Simulation summary

ThReB4 (Cmmm); r2SCAN + spin-orbit coupling (remark: The undoped crystal's own electrons and holes change the coefficient by 10 μV/K or more up to 10²¹ per cm³ at 300 K, up to 10²¹ at 600 K and up to 10²¹ at 900 K, and the second set's often at heavier doping and lower temperature too. Those values, of which some even have their sign reversed, hang on the overlap, and on giving electrons and holes the same relaxation time. r2SCAN can close a real gap. HSE06 gives these bands no gap); intrinsic σ/τ along the a axis at 300 K 230 ×10¹⁸ per Ω m s; intrinsic σ/τ along the a axis at 600 K 220 ×10¹⁸ per Ω m s; intrinsic σ/τ along the a axis at 900 K 220 ×10¹⁸ per Ω m s; intrinsic σ/τ along b at 300 K 120 ×10¹⁸ per Ω m s; intrinsic σ/τ along b at 600 K 120 ×10¹⁸ per Ω m s; intrinsic σ/τ along b at 900 K 120 ×10¹⁸ per Ω m s